AsO6TaTe in #4 by r2SCAN -> electronic permittivity by r2SCAN 4.41
CaBi2O4 in C2/m by r2SCAN -> electronic permittivity by r2SCAN 4.84
defect chalcopyrite Al2CdTe4 in #82 by r2SCAN -> electronic permittivity by r2SCAN 7.16
BO4V in #82 by r2SCAN -> electronic permittivity by r2SCAN 3.43
ClNa4O12V3Zn3 in #173 by r2SCAN -> electronic permittivity by r2SCAN 2.60
Al2GeSe in #122 by r2SCAN -> electronic permittivity by r2SCAN 9.22
As2Sn2Te5 in #164 by r2SCAN -> electronic permittivity by r2SCAN 78.32
Ga4O9Sr3 in #2 by r2SCAN -> electronic permittivity by r2SCAN 3.11